Calculated properties

Compound & Space group & Method & Result \\
\hline
monoclinic Pb6Se5 & C2/m, #12 & MACE-MPA-0 (machine-learned potential) & unit-cell volume (22 atoms) 679.8 Å³ \\
LaNiAs & P-6m2 & PBE & unit cell volume (Z = 1) 62.34 Å³ \\
Hf11MoN16 & P2 & r2SCANh & volume of the unit cell (Z = 1) 300.4 Å³ \\
In2Al2As3Bi & R3m & MS1 & volume of the conventional unit cell (hexagonal axes) 669.4 Å³; number of atoms in the cell 24; volume per atom 27.89 Å³ \\
SiNCl & Pca21 & r2SCAN & unit cell volume (12 atoms) 217.0 Å³ \\
cubic CsInHfBr6 & F-43m, #216 & r2SCAN+rVV10 & volume of the conventional unit cell (36 atoms) 1185 Å³ \\
tetragonal BeZnGe2As4 & I-42m, #121 & PBEsol & unit cell volume 334.0 Å³; number of atoms in the cell 16 \\
orthorhombic Rb4Li2BiSb & Amm2, #38 & PBEsol & cell volume V 625.8 Å³; number of atoms in the cell 16; volume per atom 39.11 Å³ \\
orthorhombic Cu2GeS3 & C2221, #20 & HSE06 & cell volume (24 atoms) 447.4 Å³ \\
tetragonal MgScGe2 & P4/mmm, #123 & HISS & volume of the unit cell 73.43 Å³; number of atoms in the cell 4 \\
BaYNiO4 & P21/m & r2SCAN+U & volume of the conventional unit cell (70 atoms) 925.4 Å³; volume per atom 13.22 Å³ \\
monoclinic Mo2SSeTe2 & Cm, #8 & r2SCAN+D3(BJ) & volume of the conventional unit cell (12 atoms) 268.1 Å³ \\